First-principles data

C₁₀H₆Al₂F₄N₄ (C2/m) by HSE06+D3 → mean Al-site bond distance (CN = 4) 1.773 Å